Simulation summary

r2SCAN with HSE06 band edges gives Y vacancy in A-type Y2O3 (P-3m1) (remark: further charges may be stable) a (+2/+1) level relative to the valence band maximum of 0.62 eV, a (+2/+1) level's depth below the conduction band minimum of 5.13 eV, a (+1/-1) level relative to the valence band maximum of 1.37 eV, a (+1/-1) level's depth below the conduction band minimum of 4.38 eV, a (-1/-3) level relative to the valence band maximum of 1.43 eV and a (-1/-3) level's depth below the conduction band minimum of 4.31 eV. HSE06 predicts that a N_O center in SrWO4 (P4/nbm, No. 125) (remark: further charges may be stable) has an acceptor ionization energy (0/-1) of 2.48 eV and a (0/-1) level's depth below the conduction band minimum of 2.86 eV. r2SCAN predicts that the (Si_In–Ti_In) defect complex in c-In2O3 has a (+3/+2) level relative to the valence band maximum of -0.35 eV. r2SCAN with HSE06 band edges predicts that a N_O center in BaAg2MgV2O8 (P-3, No. 147) (on the 6g position, fractional coordinates 0.09, 0.33, 0.68) has an acceptor ionization energy (0/-1) of 1.66 eV and a (0/-1) level's depth below the conduction band minimum of 2.76 eV. HSE06 gives a N_O center in ilmenite TiSnO3 an acceptor ionization energy (0/-1) of 0.01 eV and a (0/-1) level's depth below the conduction band minimum of 1.88 eV. r2SCAN+rVV10 with HSE06 band edges predicts that F on S's site in Sb4Se3S3 (Pmc21) (site 2b at 0.5 0.45 0.27) has a (+1/-1) level relative to the valence band maximum of 1.25 eV and a (+1/-1) level's depth below the conduction band minimum of 0.24 eV. HSE06 gives Li on Zn's site in brannerite-type ZnV2O6 (C2/m) a (+3/+2) level relative to the valence band maximum of 0.02 eV and a (+3/+2) level's depth below the conduction band minimum of 3.80 eV. r2SCAN with HSE06 band edges predicts that a H_i center in CaSc2O4 (Fd-3m, No. 227) has a (+1/-1) level relative to the valence band maximum of 3.94 eV and a (+1/-1) level's depth below the conduction band minimum of 1.63 eV. HSE06 predicts that a P_Si center in CaMg3SiN4 (I41/a, No. 88) has a (+1/0) level relative to the valence band maximum of 3.50 eV, a donor ionization energy (+1/0) of 0.20 eV, an acceptor ionization energy (0/-1) of 3.67 eV and a (0/-1) level's depth below the conduction band minimum of 0.04 eV. HSE06 gives Cs vacancy in CsAgHfTe3 (P21/m) an acceptor ionization energy (0/-1) of 0.03 eV and a (0/-1) level's depth below the conduction band minimum of 0.74 eV. r2SCAN+rVV10 with HSE06 band edges gives O on As's site in Ca3In2As4 (Pnnm) (site 4g at 0.26 0.57 0) a (+1/0) level relative to the valence band maximum of 0.47 eV, a donor ionization energy (+1/0) of 0.41 eV, an acceptor ionization energy (0/-1) of 0.49 eV and a (0/-1) level's depth below the conduction band minimum of 0.39 eV. DD-RSH-CAM gives a Va_S center in zinc-blende MgS a (+2/+1) level relative to the valence band maximum of 3.09 eV, a (+2/+1) level's depth below the conduction band minimum of 2.51 eV, a (+1/0) level relative to the valence band maximum of 3.24 eV, a donor ionization energy (+1/0) of 2.36 eV, an acceptor ionization energy (0/-1) of 5.37 eV and a (0/-1) level's depth below the conduction band minimum of 0.24 eV.